Calculated properties

| Formula | Symmetry | Functional | Remark | Energy liberated by reaction with solid Al [eV per Al atom] |
|---|---|---|---|---|
| LaMg<sub>6</sub>Ge<sub>2</sub> | C2/m | DFT (r2SCAN) | the crystal is unstable | 0.56 |